Computed values

Calculations on orthorhombic Y3ZnC in Pnma, no. 62 with DFT (r2SCAN) yield a wavelength (dip in reflectance) of 460 nm and a reflectance (dip in reflectance) of 42 %.

With DFT (r2SCAN), we obtain for monoclinic Mg3Cu4Al7 in C2/m, no. 12 a wavelength (dip in reflectance) of 740 nm and a reflectance (dip in reflectance) of 71 %.

With DFT (r2SCAN), we obtain for Sc2ZrRu3 in P4/mmm a wavelength (dip in reflectance) of 460 nm and a reflectance (dip in reflectance) of 42 %.

With DFT (r2SCAN), we obtain for cubic Zr3TiO in Pm-3m, no. 221 a wavelength (dip in reflectance) of 480 nm and a reflectance (dip in reflectance) of 56 %.